Simulation summary

Within HSE06+D3(BJ), monoclinic SnZr₃SeTe₇ (space group Pm) is found to have a volume of the unit cell (12 atoms) of 340.0 Å³.
SnSi6C7 (space group R3m) was studied in PET-OMat-S (machine-learned potential), where its volume of the unit cell (hexagonal axes, 42 atoms) equals 473.4 Å³ and its volume per atom equals 11.27 Å³.
tetragonal WMoSe₆ (space group P4mm) was studied in PBE, where its unit cell volume equals 273.4 Å³ and its number of formula units Z equals 1.
Within SevenNet-l3i5 (machine-learned potential), hexagonal TiNbAl (space group P6₃/mmc) is found to have a cell volume of 100.5 Å³ and a number of formula units Z of 2.
monoclinic MgAgF₄ (space group P2₁/c) was studied in LDA, where its unit-cell volume equals 136.6 Å³ and its number of formula units Z equals 2.
Within r2SCAN, tetragonal ordered Ag₂Te₀.₅S₂.₅ (space group I4/m) is found to have a unit-cell volume of 388.8 Å³, a number of atoms in the cell of 20 and a volume per atom of 19.44 Å³.
Within r2SCAN+U, triclinic MnInO₂(BO₃) (space group P-1) is found to have a unit cell volume of 159.4 Å³, a number of atoms in the cell of 16 and a volume per atom of 9.960 Å³.
Within LDA, orthorhombic TaRe (space group Cmmm) is found to have a cell volume (4 atoms) of 62.43 Å³.
Within PBEsol, orthorhombic ScV₅ (space group Cmmm) is found to have a unit cell volume of 171.6 Å³ and a number of formula units Z of 2.
orthorhombic AlO(CO₃) (space group Ama2) was studied in r2SCAN+rVV10, where its volume of the unit cell (24 atoms) equals 290.9 Å³.
half-Heusler LiCdAs (space group F-43m) was studied in rev-vdW-DF2, where its cell volume equals 256.0 Å³ and its number of formula units Z equals 4.
chalcopyrite CuBS₂ was studied in r2SCAN+D3(BJ)-ATM, where its conventional cell volume (Z = 4) equals 222.7 Å³.
Ta2TiVC3 (space group Cm) was studied in r2SCAN, where its unit-cell volume (14 atoms) equals 163.5 Å³ and its volume per atom equals 11.68 Å³.
Within PET-MAD-S 1.6+D3(BJ) (machine-learned potential), Rb2SnCl4Br2 (space group I4/mmm) is found to have a cell volume V (Z = 2) of 537.2 Å³.
Within PBEsol, rhombohedral Na₂LiRhCl₆ (space group R3) is found to have a unit-cell volume (hexagonal axes) of 706.9 Å³ and a number of formula units Z of 3.
hexagonal TaNb₅C₆ (space group P-6) was studied in r2SCAN, where its cell volume equals 146.6 Å³ and its number of formula units Z equals 1.
trigonal Na₂KAt₃ (space group P-3m1) was studied in PET-MAD-S 1.6 (machine-learned potential), where its cell volume V equals 248.9 Å³, its number of formula units Z equals 1 and its volume per atom equals 41.49 Å³.
Within r2SCAN, tetragonal MoRh₆Sn (space group P4/mmm) is found to have a conventional cell volume (Z = 1) of 116.3 Å³ and a volume per atom of 14.53 Å³.
tetragonal MgZn₂Se₃ (space group I-4m2) was studied in PBEsol, where its unit cell volume (12 atoms) equals 282.9 Å³.
Within PBE, cubic Cs₂PbZnF₆ (space group Fm-3m) is found to have a volume of the conventional unit cell of 764.8 Å³, a number of atoms in the cell of 40 and a volume per atom of 19.12 Å³.
Within PET-OMAD-S (machine-learned potential), SnGeSeTe (space group R3m) is found to have a volume of the unit cell (hexagonal axes, 12 atoms) of 315.7 Å³ and a volume per atom of 26.31 Å³.
Within PBEsol, NiAg2 (space group I4/mmm) is found to have a unit cell volume (6 atoms) of 86.91 Å³.
Within r2SCAN, trigonal YIr₂O₆ (space group P-31m) is found to have a volume of the unit cell (9 atoms) of 112.1 Å³.
Within PBE, monoclinic LiSrSbS₃ (space group P2₁/c) is found to have a unit cell volume (24 atoms) of 600.2 Å³.
Within revPBE, cubic Ag (silver) (space group Fm-3m) is found to have a volume of the unit cell (4 atoms) of 73.60 Å³.
monoclinic Y₄Ta₁₂O₃₅Se (space group Cm) was studied in r2SCANh, where its volume of the conventional unit cell equals 1299 Å³, its number of formula units Z equals 2 and its volume per atom equals 12.49 Å³.
SrLaAu2Sb2 (space group P-3m1) was studied in LDA, where its conventional cell volume (Z = 1) equals 156.6 Å³.
hexagonal Pr₂Ga₂I (space group P6₃/mmc) was studied in rev-vdW-DF2, where its cell volume V (Z = 2) equals 268.5 Å³.
Within r2SCAN0, trigonal Li₃ScF₆ (space group P-3c1) is found to have a unit cell volume (Z = 6) of 609.0 Å³.
monoclinic GaAl₃PN₂As (space group Pm) was studied in HSE06, where its cell volume V (Z = 1) equals 122.6 Å³.
TiV15O24 (space group P1) was studied in r2SCAN+U, where its unit cell volume equals 406.8 Å³ and its number of atoms in the cell equals 40.
Within MACE-MPA-0 (machine-learned potential), InGaTe2 (space group P4/mmm) is found to have a unit cell volume of 114.0 Å³, a number of formula units Z of 1 and a volume per atom of 28.49 Å³.